First-principles data

| Compound | Space group | Method | Result |
|---|---|---|---|
| CrYO3 | Pnma | r2SCAN+U | √⟨u²⟩ per Cartesian component for Y at 298 K 0.063 Å; √⟨u²⟩ per Cartesian component for Cr at 298 K 0.053 Å; √⟨u²⟩ per Cartesian component for O at 298 K 0.071 Å |
| Ba4HfRu3O12 | R-3m | r2SCAN | √⟨u²⟩ per Cartesian component for Ba at 298 K 0.091 Å; √⟨u²⟩ per Cartesian component for Hf at 298 K 0.060 Å; √⟨u²⟩ per Cartesian component for Ru at 298 K 0.060 Å; √⟨u²⟩ per Cartesian component for O at 298 K 0.090 Å |
| V2B3 | Cmcm | r2SCAN | √⟨u²⟩ per Cartesian component for V at 298 K 0.046 Å; √⟨u²⟩ per Cartesian component for B at 298 K 0.057 Å |
| MgMnO(PO4) | Cc | r2SCAN+U | √⟨u²⟩ per Cartesian component for Mg at 298 K 0.095 Å; √⟨u²⟩ per Cartesian component for Mn at 298 K 0.068 Å; √⟨u²⟩ per Cartesian component for P at 298 K 0.068 Å; √⟨u²⟩ per Cartesian component for O at 298 K 0.091 Å |
| Sr3B2S6 | C2/c | r2SCAN | √⟨u²⟩ per Cartesian component for Sr at 298 K 0.108 Å; √⟨u²⟩ per Cartesian component for B at 298 K 0.103 Å; √⟨u²⟩ per Cartesian component for S at 298 K 0.109 Å |
| Ag2ZnSiTe4 | I-42m | r2SCAN+rVV10 | √⟨u²⟩ per Cartesian component for Ag at 298 K 0.179 Å; √⟨u²⟩ per Cartesian component for Zn at 298 K 0.142 Å; √⟨u²⟩ per Cartesian component for Si at 298 K 0.112 Å; √⟨u²⟩ per Cartesian component for Te at 298 K 0.129 Å |
| K6CoS4 | P63mc | r2SCAN+rVV10 | √⟨u²⟩ per Cartesian component for K at 298 K 0.146 Å; √⟨u²⟩ per Cartesian component for Co at 298 K 0.111 Å; √⟨u²⟩ per Cartesian component for S at 298 K 0.124 Å |
| Mg6ZnVO8 | P4/mmm | r2SCAN+U | √⟨u²⟩ per Cartesian component for Mg at 298 K 0.065 Å; √⟨u²⟩ per Cartesian component for Zn at 298 K 0.068 Å; √⟨u²⟩ per Cartesian component for V at 298 K 0.054 Å; √⟨u²⟩ per Cartesian component for O at 298 K 0.065 Å |